Computed values

- Lu2H2ClI3 (P3m1): HSE06+D3 conventional cell volume (8 atoms) 194.9 Å³
- MgCu3S2Se2 (R3m): PBEsol conventional cell volume (hexagonal axes, 24 atoms) 467.4 Å³, volume per atom 19.48 Å³
- Ba2MgZnAl (Cm): PET-OMat-S (machine-learned potential) conventional cell volume 329.9 Å³, number of formula units Z 2
- Sc2GeTe (R-3m): r2SCAN conventional cell volume (hexagonal axes) 280.7 Å³, number of formula units Z 3
- ordered In0.5Al0.25Ga0.25Se (P1): PET-OMat-S (machine-learned potential) conventional cell volume (8 atoms) 234.8 Å³, volume per atom 29.36 Å³
- Cd3PI2Cl (Pm): r²SCAN+rVV10 conventional cell volume 233.4 Å³, number of formula units Z 1, volume per atom 33.34 Å³
- Y3Se2S (P-3m1): r2SCAN conventional cell volume 137.6 Å³, number of formula units Z 1
- AsGaO2S (P4mm): PBEsol conventional cell volume (5 atoms) 70.28 Å³
- ZrTa2Se6 (C2/m): r²SCAN+rVV10 conventional cell volume 416.5 Å³, number of formula units Z 2
- Li2NbBiO6 (R3): PBE conventional cell volume (hexagonal axes, Z = 3) 372.9 Å³
- CoSnGe (Pmc21): r2SCAN conventional cell volume (Z = 26) 1400 Å³
- ordered Mg0.5Zn0.5O (C2/m): r²SCAN+D3(BJ)-ATM conventional cell volume 226.5 Å³, number of atoms in the cell 24
- Ti2InB2 (Cmmm): r²SCAN-L conventional cell volume 127.2 Å³, number of atoms in the cell 10
- LiPSe2 (Cm): PBEsol conventional cell volume (8 atoms) 154.5 Å³
- Ni5Si2B (I4/mcm): r2SCAN conventional cell volume (32 atoms) 321.0 Å³
- TmSeO3Cl (Pnma): PET-OMat-S (machine-learned potential) conventional cell volume 445.1 Å³, number of formula units Z 4, volume per atom 18.55 Å³
- LaNb2Ni9 (R-3m): r2SCAN conventional cell volume (hexagonal axes, Z = 3) 475.9 Å³
- ordered Zr0.5Ti0.5SnS4 (P2/m): LDA conventional cell volume 244.5 Å³, number of atoms in the cell 12
- In3PAsSb (Cm): PBEsol conventional cell volume (Z = 2) 350.5 Å³
- ordered Hf0.25Ti0.75S0.75Se1.25 (P3m1): r²SCAN+D3(BJ) conventional cell volume 260.2 Å³, number of atoms in the cell 12
- WNbS2Se2 (P-6m2): PBE+D3(BJ) conventional cell volume (Z = 1) 115.2 Å³
- ordered In0.5Al0.5P (Pmc21): PBEsol conventional cell volume 181.9 Å³, number of atoms in the cell 8
- Hf2Ta7C6 (P1): PET-OMAD-S (machine-learned potential) conventional cell volume (Z = 1) 193.3 Å³
- GaAlIn2PAs3 (Pmm2): HSE06 conventional cell volume 199.0 Å³, number of formula units Z 1
- Pt3Cd (Pm-3m): r2SCAN conventional cell volume 64.17 Å³, number of atoms in the cell 4
- GaAlS3 (R32): r2SCAN conventional cell volume (hexagonal axes) 530.3 Å³, number of atoms in the cell 30, volume per atom 17.68 Å³
- YHgPb (P63mc): HSE06 conventional cell volume 159.0 Å³, number of atoms in the cell 6
- Li3Ga3NbO8 (R-3m): PBE conventional cell volume (hexagonal axes) 473.4 Å³, number of atoms in the cell 45
- ScPtSn (P63mc): r2SCAN conventional cell volume 120.9 Å³, number of formula units Z 2
- CsCdAuS2 (Cmme): r²SCAN+D3 conventional cell volume (20 atoms) 555.8 Å³
- TaMoCo (P3m1): r2SCAN conventional cell volume (3 atoms) 45.71 Å³, volume per atom 15.24 Å³
- KPtIO6 (P312): r2SCAN conventional cell volume (Z = 1) 140.0 Å³